{"formula": "NbSi₇C₈", "sg": "P3m1", "xc": "PET-OMAD-S (machine-learned potential)", "unit cell volume (16 atoms) [Å³]": 172.9, "volume per atom [Å³]": 10.81}
{"formula": "BaSn2", "sg": "P-3m1", "xc": "r²SCAN", "unit-cell volume (Z = 1) [Å³]": 107.8}
{"formula": "Ge₂Si₃C₃", "sg": "Pm", "xc": "MS-B86bl", "cell volume V [Å³]": 104.8, "number of atoms in the cell": 8}
{"formula": "Cu₄SiP₈", "sg": "I4₁/a", "xc": "GGA-PBEsol", "volume of the unit cell (52 atoms) [Å³]": 826.3}
{"formula": "Au", "sg": "Fm-3m", "xc": "GGA-PBEsol", "cell volume V [Å³]": 69.14, "number of atoms in the cell": 4}
{"formula": "Ca₂SrSe₃", "sg": "P-3m1", "xc": "HSE", "cell volume V [Å³]": 166.3, "number of formula units Z": 1}
{"formula": "Al₄CuRu", "sg": "P4/mmm", "xc": "GGA-PBEsol", "conventional cell volume [Å³]": 97.42, "number of atoms in the cell": 6, "volume per atom [Å³]": 16.24}
{"formula": "PuAcO₄", "sg": "R-3m", "xc": "r²SCAN", "volume of the conventional unit cell (hexagonal axes) [Å³]": 262.1, "number of atoms in the cell": 18}
{"formula": "NbZr₂SiO₈", "sg": "Cmmm", "xc": "GGA-PBE", "volume of the unit cell [Å³]": 275.8, "number of atoms in the cell": 24}
{"formula": "Mo₆Ta", "sg": "R-3m", "xc": "HSE", "unit cell volume (hexagonal axes) [Å³]": 330.4, "number of atoms in the cell": 21, "volume per atom [Å³]": 15.73}
{"formula": "Rh5SnP", "sg": "P4/mmm", "xc": "r²SCAN", "cell volume [Å³]": 102.5, "number of atoms in the cell": 7}
{"formula": "Cu₂NiIr", "sg": "Pmm2", "xc": "GGA-PBEsol", "unit cell volume (Z = 1) [Å³]": 47.67, "volume per atom [Å³]": 11.92}
{"formula": "titania", "sg": "P4₂/nmc", "xc": "LDA", "cell volume (Z = 2) [Å³]": 55.69}
{"formula": "MgSnO3", "sg": "R3c", "xc": "PET-OMAD-S (machine-learned potential)", "cell volume (hexagonal axes, 30 atoms) [Å³]": 336.1}
{"formula": "GaAl2B2Sb5", "sg": "Imm2", "xc": "GGA-PBEsol", "volume of the unit cell (Z = 2) [Å³]": 481.9, "volume per atom [Å³]": 24.10}
{"formula": "dimolybdenum carbide", "sg": "Pbcn", "xc": "r²SCAN", "volume of the conventional unit cell [Å³]": 148.9, "number of formula units Z": 4, "volume per atom [Å³]": 12.41}